- Sr2NiIr2 (space group P4/mbm): r²SCAN volume 20.9 Å³/atom